Calculated properties

VASP (PBE) and PyCCE gives the NV⁻ center in diamond with Si at the back site under (+2, +2, +2)% strain (0.8% ¹³C, 7% ²⁹Si) a ¹³C Fermi contact term at C1 of 87.1 MHz, an average number of nuclear-spin memories per center of 0.294 and a Ramsey decay time of 3.13 µs.